{"formula": "LiCuGaAlS4", "sg": "P2221", "xc": "r2SCAN+rVV10", "cell volume [Å³]": 301.1, "number of formula units Z": 2}
{"formula": "Pb₂STe", "sg": "R-3m", "xc": "MACE-MPA-0 (machine-learned potential)", "cell volume (hexagonal axes) [Å³]": 375.4, "number of atoms in the cell": 12}
{"formula": "Zr₂N₂O", "sg": "I4/mmm", "xc": "OFR2", "cell volume (10 atoms) [Å³]": 176.6}
{"formula": "ThP₂", "sg": "Pnma", "xc": "r2SCAN+rVV10", "cell volume [Å³]": 261.6, "number of formula units Z": 4}
{"formula": "BeCd₃Te₄", "sg": "I-42m", "xc": "r2SCAN+rVV10", "cell volume [Å³]": 496.5, "number of formula units Z": 2}
{"formula": "GaAl₃P₄", "sg": "P-43m", "xc": "CHGNet 0.3.0 (machine-learned potential)", "cell volume [Å³]": 167.5, "number of formula units Z": 1}
{"formula": "MoV₂Se₄Te₂", "sg": "P-6m2", "xc": "r2SCAN+rVV10", "cell volume (9 atoms) [Å³]": 206.6, "volume per atom [Å³]": 22.95}
{"formula": "Cd₂MgS₂Se", "sg": "Cm", "xc": "DFT (PBEsol)", "cell volume [Å³]": 301.6, "number of atoms in the cell": 12}
{"formula": "RbLiSnF6", "sg": "P-31c", "xc": "r2SCAN+rVV10", "cell volume [Å³]": 295.6, "number of formula units Z": 2}
{"formula": "Sb₂Te₂Se", "sg": "P2₁/m", "xc": "r2SCAN+rVV10", "cell volume (10 atoms) [Å³]": 321.2}
{"formula": "Sn₂In₂Cu", "sg": "C2/c", "xc": "DFT (PBEsol)", "cell volume (20 atoms) [Å³]": 455.9}
{"formula": "MgCdTe₂", "sg": "P3m1", "xc": "MACE-MPA-0+D3(BJ) (machine-learned potential)", "cell volume [Å³]": 136.9, "number of atoms in the cell": 4, "volume per atom [Å³]": 34.22}
{"formula": "Ti2NbRh", "sg": "P4/mmm", "xc": "DFT (r2SCAN)", "cell volume (Z = 1) [Å³]": 63.80}
{"formula": "V3Fe", "sg": "Pm-3n", "xc": "PET-OMat-S (machine-learned potential)", "cell volume [Å³]": 100.2, "number of formula units Z": 2}
{"formula": "LaCsSiS₄", "sg": "P2₁/m", "xc": "r2SCAN+rVV10", "cell volume (Z = 2) [Å³]": 387.5}
{"formula": "Cu6AsN", "sg": "Fm-3m", "xc": "hybrid DFT (HSE06)", "cell volume [Å³]": 594.9, "number of formula units Z": 4}
{"formula": "In₂AuNi", "sg": "R3m", "xc": "hybrid DFT (HSE06)", "cell volume (hexagonal axes) [Å³]": 234.7, "number of formula units Z": 3}
{"formula": "indium(II) sulfide", "sg": "P6₃/mmc", "xc": "HSE06+D3", "cell volume [Å³]": 203.4, "number of formula units Z": 4}
{"formula": "B1 beryllia", "xc": "r2SCAN0", "cell volume [Å³]": 46.69, "number of formula units Z": 4}
{"formula": "Zn3PtSn8", "sg": "Pm-3m", "xc": "optB88-vdW", "cell volume [Å³]": 302.5, "number of formula units Z": 1}
{"formula": "AlLiCs₂H₆", "sg": "Fm-3m", "xc": "SevenNet-l3i5 (machine-learned potential)", "cell volume (Z = 4) [Å³]": 606.0}
{"formula": "Fe2PtNi", "sg": "I4/mmm", "xc": "DFT (PBE)", "cell volume (Z = 2) [Å³]": 101.5}
{"formula": "monocalcium ferrite", "sg": "Cmcm", "xc": "rigid-ion Morse (force field)", "cell volume [Å³]": 288.7, "number of formula units Z": 4}
{"formula": "Ti₂MoN₃", "sg": "P-3m1", "xc": "SCAN", "cell volume [Å³]": 57.91, "number of formula units Z": 1, "volume per atom [Å³]": 9.651}